Calculated properties

Formula & Symmetry & Functional & Remark & Result \\
\hline
Bi2 Fe1 O6 Sn1 & R3 & DFT (PBEsol) & - & unit cell volume (hexagonal axes) 397.1 Å³; number of atoms in the cell 30; volume per atom 13.24 Å³ \\
Ag1 Cu1 Ge1 Hg1 S4 & I-4 & MS2 & - & unit cell volume (Z = 2) 342.3 Å³; volume per atom 21.39 Å³ \\
Ac1 I1 Na2 O6 & P21/c & r2SCAN meta-GGA & - & unit cell volume (Z = 2) 280.6 Å³ \\
La4Y15Sc & P4/mmm & r2SCAN meta-GGA & - & unit cell volume 681.8 Å³; number of formula units Z 1 \\
Au1 Cd1 Cs1 Te2 & Cmme & HSE06 hybrid DFT & - & unit cell volume (Z = 4) 764.8 Å³; volume per atom 38.24 Å³ \\
thallium tetrafluoroaluminate (TlAlF4) & Cmcm & HSE06 hybrid DFT & - & unit cell volume 366.7 Å³; number of atoms in the cell 24 \\
Ba1 Si2 Y3 & C2/m & r2SCAN meta-GGA & - & unit cell volume (Z = 12) 2323 Å³ \\
B3 silver monobromide & - & r2SCAN meta-GGA & - & unit cell volume (Z = 4) 243.9 Å³ \\
Al1 Na4 O8 Sc3 & R-3m & r2SCAN meta-GGA & - & unit cell volume (hexagonal axes, Z = 3) 533.3 Å³ \\
Ga2 Mn5 V1 & I4/mmm & r2SCAN meta-GGA & - & unit cell volume 229.1 Å³; number of formula units Z 2; volume per atom 14.32 Å³ \\
O6 Sr3 V2 & P-1 & r²SCAN+U & - & unit cell volume 291.5 Å³; number of formula units Z 2; volume per atom 13.25 Å³ \\
C1 Sn1 Ti1 V1 & P-3m1 & r²SCAN+rVV10 & - & unit cell volume (8 atoms) 112.2 Å³; volume per atom 14.03 Å³ \\
O4 Sr3 V1 & P2/c & r2SCAN meta-GGA & - & unit cell volume 240.7 Å³; number of formula units Z 2 \\
tetraindium triselenide (In4Se3) & Pnnm & r2SCAN meta-GGA & - & unit cell volume (Z = 4) 800.0 Å³ \\
C15 HfNi2 & Fd-3m & SevenNet-0 (machine-learned potential) & - & unit cell volume 330.3 Å³; number of formula units Z 8 \\
LiBrF6 & R-3m & DFT-LDA & - & unit cell volume (hexagonal axes) 331.8 Å³; number of atoms in the cell 24 \\
Na1 O2 Sc1 & I41/amd & DFT-LDA & - & unit cell volume (Z = 4) 172.9 Å³ \\
In5 Rh1 Y3 & P-62m & r2SCAN meta-GGA & - & unit cell volume (9 atoms) 215.5 Å³ \\
Sc3Ir4Si4 & Immm & r2SCAN meta-GGA & - & unit cell volume 344.3 Å³; number of formula units Z 2 \\
FeMn & Pm-3m & HSE12 & doubtful & unit cell volume 30.57 Å³; number of formula units Z 1 \\
Au1 Pd2 Zn6 & P-62m & r2SCAN meta-GGA & - & unit cell volume (9 atoms) 132.2 Å³; volume per atom 14.69 Å³ \\
Hf2 S6 Ti1 & C2/m & DFT-LDA & - & unit cell volume (Z = 2) 353.0 Å³ \\
spinel mercury chromite & - & r²SCAN+U & - & unit cell volume 658.0 Å³; number of atoms in the cell 56; volume per atom 11.75 Å³ \\
Au1 Sb3 & R-3m & r²SCAN+rVV10 & - & unit cell volume (hexagonal axes) 306.2 Å³; number of formula units Z 3 \\